DFT results

crystal  space group  method  weight gain in the first step of sulfur uptake [%]
tetragonal FeCo₈  I4/mmm, No. 139  DFT (r2SCAN)  40.5